DFT results

tetragonal Ca2Pd2Pt2As3 [I-4m2, no. 119] by r²SCAN -> energy above hull 5 meV/atom, cohesive energy 4.50 eV/atom, states at Fermi level 0.36 per eV per atom, unenhanced Sommerfeld coefficient 7.65 mJ/(mol K²), density 8.50 g/cm³, formation energy with spin-orbit coupling -0.887 eV/atom
hexagonal CeCuSn [P63/mmc, no. 194] by r²SCAN -> energy above hull 9 meV/atom, cohesive energy 4.31 eV/atom, states at Fermi level 0.15 per eV per atom, unenhanced Sommerfeld coefficient 1.08 mJ/(mol K²), density 7.30 g/cm³, formation energy with spin-orbit coupling -0.596 eV/atom
Sc2TeS2 [Immm] by r²SCAN+rVV10 -> isochoric heat capacity (50 K) 30.0 J/(mol K), isochoric heat capacity (100 K) 68.5 J/(mol K), isochoric heat capacity (200 K) 103.5 J/(mol K), isochoric heat capacity (298 K) 114.5 J/(mol K), isochoric heat capacity (600 K) 122.0 J/(mol K), isochoric heat capacity (1000 K) 123.5 J/(mol K)
Ni3AuN [Pm-3m] by PBEsol+DMFT -> electronic heat capacity coefficient γ 34.975 mJ/(mol K²)
B2 CoGa [Pm-3m, no. 221] by PBEsol+DMFT -> electronic heat capacity coefficient γ 3.718 mJ/(mol K²)
orthorhombic VW [Imma, no. 74] by PBEsol+DMFT -> electronic heat capacity coefficient γ 4.494 mJ/(mol K²)
Y2NiSi3 [Fmmm] by r²SCAN -> energy above hull 0.0 meV/atom, cohesive energy 5.39 eV/atom, states at Fermi level 0.43 per eV per atom, unenhanced Sommerfeld coefficient 6.06 mJ/(mol K²), density 4.81 g/cm³
rock-salt titanium(III) nitride (TiN) [Fm-3m, no. 225] by PET-MAD corrected by r²SCAN, by thermodynamic integration -> melting point 3911 K, heat of fusion by a potential corrected by DFT 126.2 kJ/mol, change of volume on melting by a potential corrected by DFT 25.1 %; vs experiment: melting point 3153 K (approximate)
CaPd4B [Pnma] by r²SCAN -> energy above hull 31 meV/atom, cohesive energy 4.67 eV/atom, states at Fermi level 0.29 per eV per atom, unenhanced Sommerfeld coefficient 4.08 mJ/(mol K²), density 8.22 g/cm³
cristobalite-type BAsO4 [I-4] by r²SCAN -> vibrational entropy (50 K) 4.2 J/(mol K), vibrational entropy (100 K) 16.8 J/(mol K), vibrational entropy (200 K) 47.4 J/(mol K), vibrational entropy (298 K) 77.4 J/(mol K), vibrational entropy (600 K) 152.4 J/(mol K), vibrational entropy (1000 K) 220.8 J/(mol K)
NbPtIn [P-62m] by PBEsol+DMFT -> electronic heat capacity coefficient γ 7.407 mJ/(mol K²)
tetragonal YC2 [I4/mmm] by r²SCAN -> vibrational entropy (50 K) 3.9 J/(mol K), vibrational entropy (100 K) 15.3 J/(mol K), vibrational entropy (200 K) 39.6 J/(mol K), vibrational entropy (298 K) 60.0 J/(mol K), vibrational entropy (600 K) 102.9 J/(mol K), vibrational entropy (1000 K) 138.0 J/(mol K); vs experiment: standard entropy 13 cal/(mol K) (298 K)
Y2Mn3Si5 [Cm] by r²SCAN -> energy above hull 43 meV/atom, cohesive energy 4.67 eV/atom, states at Fermi level 0.43 per eV per atom, unenhanced Sommerfeld coefficient 10.1 mJ/(mol K²), density 5.10 g/cm³
orthorhombic FeMn6Pd [Pmm2, no. 25] by PBEsol+DMFT -> electronic heat capacity coefficient γ 41.864 mJ/(mol K²)
tetragonal CaYZn [I4mm, no. 107] by r²SCAN -> energy above hull 75 meV/atom, cohesive energy 2.74 eV/atom, states at Fermi level 0.84 per eV per atom, unenhanced Sommerfeld coefficient 5.94 mJ/(mol K²), density 3.81 g/cm³
monoclinic Sr3Ge2Sb4 [P21/c, no. 14] by r²SCAN, harmonic -> ratio of the lowest phonon gap's upper edge to its lower (1 if there is no gap) by r2SCAN 1.26, zero-point energy by r2SCAN 21.4 meV per atom, vibrational entropy at 298 K by r2SCAN 387.0 J/(mol K)
tetragonal La3V2N6 [I4/mmm, no. 139] by r²SCAN -> specific heat at 300 K 0.372 J/(g K), electrons part of heat capacity 2 J/(mol K)
half-Heusler MgCuSn by a learned potential, harmonic, on a structure that the potential relaxed and DFT didn't -> ratio of the lowest phonon gap's upper edge to its lower (1 if there is no gap) by a learned potential 1.27, zero-point energy by a learned potential 28.9 meV per atom, vibrational entropy at 298 K by a learned potential 104.7 J/(mol K)
rhombohedral Zr2Rh3Sn2 [R3m, no. 160] by r²SCAN -> energy above hull 0.0 meV/atom, cohesive energy 5.76 eV/atom, states at Fermi level 0.51 per eV per atom, unenhanced Sommerfeld coefficient 8.47 mJ/(mol K²), density 9.25 g/cm³, formation energy with spin-orbit coupling -0.864 eV/atom
MAX-phase Mo2GaC by PBEsol+DMFT -> electronic heat capacity coefficient γ 6.036 mJ/(mol K²)
monoclinic BaHfZnAs3 [P21/m, no. 11] by r²SCAN+rVV10 -> energy above hull 65 meV/atom, cohesive energy 4.23 eV/atom, states at Fermi level 0.38 per eV per atom, unenhanced Sommerfeld coefficient 5.40 mJ/(mol K²), density 6.76 g/cm³, formation energy with spin-orbit coupling -0.938 eV/atom
cubic MgMo2O4 [Fd-3m, no. 227], under an applied pressure of 12 GPa by PBEsol+DMFT -> electronic heat capacity coefficient γ 3.794 mJ/(mol K²)
orthorhombic Ba2CuO3 [Immm, no. 71], (001) plane strained biaxially by -1.5% by PBEsol+DMFT -> electronic heat capacity coefficient γ 2.052 mJ/(mol K²)
tetragonal ScRhIn5 [P4/mmm, no. 123] by r²SCAN -> energy above hull 0.0 meV/atom, cohesive energy 3.53 eV/atom, states at Fermi level 0.30 per eV per atom, unenhanced Sommerfeld coefficient 4.90 mJ/(mol K²), density 7.86 g/cm³
La5RuSn3 [P63/mcm] by r²SCAN -> energy above hull 67 meV/atom, cohesive energy 4.69 eV/atom, states at Fermi level 0.74 per eV per atom, unenhanced Sommerfeld coefficient 15.57 mJ/(mol K²), density 6.70 g/cm³, formation energy with spin-orbit coupling -0.726 eV/atom
MoC [P21/m] by PBEsol+DMFT -> electronic heat capacity coefficient γ 2.486 mJ/(mol K²); vs experiment: MoC (phase not stated): Sommerfeld coefficient 4.4 mJ/(mol K²) (nearly stoichiometric, composition closest to 1:1)
TaMoAs2 [Imm2] by r²SCAN -> lowest optical phonon at the zone centre (negative if imaginary) 124.8 cm⁻¹, mean linear thermal expansion coefficient at 300 K 6.338 10⁻⁶/K, mean Grüneisen parameter at 300 K 1.565, heat capacity at constant pressure at 300 K 94.20 J/(mol K), entropy at 298.15 K 119.48 J/(mol K)
hexagonal CrMo2CN2 [P-6m2, no. 187] by PBEsol+DMFT -> electronic heat capacity coefficient γ 14.166 mJ/(mol K²)
monoclinic Sc3Cu4Zn2 [C2/m, no. 12] by r²SCAN -> energy above hull 35 meV/atom, cohesive energy 3.67 eV/atom, states at Fermi level 0.59 per eV per atom, unenhanced Sommerfeld coefficient 12.60 mJ/(mol K²), density 6.04 g/cm³
monoclinic YAu3Al3 [P21/m, no. 11] by r²SCAN -> energy above hull 45 meV/atom, cohesive energy 4.24 eV/atom, states at Fermi level 0.36 per eV per atom, unenhanced Sommerfeld coefficient 5.95 mJ/(mol K²), density 9.65 g/cm³, formation energy with spin-orbit coupling -0.675 eV/atom
tetragonal CoPt [P4/nmm, no. 129] by PBEsol+DMFT -> electronic heat capacity coefficient γ 55.50 mJ/(mol K²)
trigonal Hf3TiC2As2 [P3m1, no. 156] by r²SCAN -> energy above hull 39 meV/atom, cohesive energy 6.65 eV/atom, states at Fermi level 0.53 per eV per atom, unenhanced Sommerfeld coefficient 10.00 mJ/(mol K²), density 10.32 g/cm³, formation energy with spin-orbit coupling -1.061 eV/atom